CaC2O2N2 (R3c) / r2SCAN, on the structure from HSE06, of the electrons alone, at long wavelengths / index of refraction computed with r²SCAN: 1.759 / r2SCAN birefringence: 0.302
GaAlGe2Te2 (R3m) / r2SCAN, on the structure from HSE06, of the electrons alone, at long wavelengths / index of refraction computed with r²SCAN: 2.958 / r2SCAN birefringence: 0.755
NaLa(CO3)2 (Pmc21) / r2SCAN, on the structure from HSE06, of the electrons alone, at long wavelengths / index of refraction computed with r²SCAN: 1.700 / r2SCAN birefringence: 0.130
Ba2Cu4Zr3S10 (C2/m) / r2SCAN, on the structure from r2SCAN+rVV10, of the electrons alone / index of refraction computed with r²SCAN: 2.786 / r2SCAN birefringence: 0.685
Tl4Sn3Se5 (P1) / r2SCAN, on the structure from r2SCAN+rVV10, of the electrons alone, at long wavelengths / index of refraction computed with r²SCAN: 3.457 / r2SCAN birefringence: 0.210